[DFT-r2SCAN] AuZn6Ga12 (R-3): imaginary dielectric function ε2 (interband only) at 0.5 eV = 189, imaginary dielectric function ε2 (interband only) at 0.75 eV = 128, imaginary dielectric function ε2 (interband only) at 1 eV = 95, imaginary dielectric function ε2 (interband only) at 1.25 eV = 72, imaginary dielectric function ε2 (interband only) at 1.5 eV = 54, imaginary dielectric function ε2 (interband only) at 2 eV = 32
[DFT-r2SCAN] tetragonal Ni4HfB4 (P42/nmc, no. 137): imaginary dielectric function ε2 (interband only) at 3 eV = 9.8, imaginary dielectric function ε2 (interband only) at 5 eV = 9.7
[DFT-r2SCAN] Pd8Zn2In (Immm): imaginary dielectric function ε2 (interband only) at 3 eV = 11, imaginary dielectric function ε2 (interband only) at 5 eV = 4.8
[DFT-r2SCAN] hexagonal Rh6SrGe4 (P-6m2, no. 187): imaginary dielectric function ε2 (interband only) at 3 eV = 14, imaginary dielectric function ε2 (interband only) at 5 eV = 7.8
[DFT-r2SCAN] tetragonal CuZrHfMg (P4mm, no. 99): imaginary dielectric function ε2 (interband only) at 3 eV = 13, imaginary dielectric function ε2 (interband only) at 5 eV = 7.7
[DFT-r2SCAN] hexagonal AuHf6As2 (P-62m, no. 189): imaginary dielectric function ε2 (interband only) at 0.5 eV = 57, imaginary dielectric function ε2 (interband only) at 0.75 eV = 24, imaginary dielectric function ε2 (interband only) at 1 eV = 25, imaginary dielectric function ε2 (interband only) at 1.25 eV = 27, imaginary dielectric function ε2 (interband only) at 1.5 eV = 29, imaginary dielectric function ε2 (interband only) at 2 eV = 23
[DFT-r2SCAN] hexagonal Ni2MgSi (P63/mmc, no. 194): imaginary dielectric function ε2 (interband only) at 0.5 eV = 40, imaginary dielectric function ε2 (interband only) at 0.75 eV = 24, imaginary dielectric function ε2 (interband only) at 1 eV = 12, imaginary dielectric function ε2 (interband only) at 1.25 eV = 9.8, imaginary dielectric function ε2 (interband only) at 1.5 eV = 13, imaginary dielectric function ε2 (interband only) at 2 eV = 16
[DFT-r2SCAN] SrPd9Ge2 (I41/amd): imaginary dielectric function ε2 (interband only) at 0.5 eV = 84, imaginary dielectric function ε2 (interband only) at 0.75 eV = 53, imaginary dielectric function ε2 (interband only) at 1 eV = 31, imaginary dielectric function ε2 (interband only) at 1.25 eV = 28, imaginary dielectric function ε2 (interband only) at 1.5 eV = 27, imaginary dielectric function ε2 (interband only) at 2 eV = 20